{"formula": "Ag6AuF12 (silver gold fluoride)", "sg": "P-1", "xc": "r²SCAN", "silver 4d occupation number per atom": 9.6, "occupied Ag 4d band center relative to the valence band maximum [eV]": -1.71, "gold 5d occupation number per atom": 8.7, "occupied Au 5d band center relative to the valence band maximum [eV]": -3.75, "fluorine 2p occupation number per atom": 5.6, "occupied F 2p band center relative to the valence band maximum [eV]": -4.00}